Calculated properties

Crystal; Space group; Case; Theory; Remark; Trap level Et − Ev (1−/0) [eV]; Trap depth Ec − Et (1−/0) [eV]; Trap level Et − Ev (2−/1−) [eV]; Trap depth Ec − Et (2−/1−) [eV]
Cu₂BaO₂; #141; point defect Oᵢ; HSE06 hybrid DFT; further charges may be stable; 0.82; 1.76; 2.07; 0.51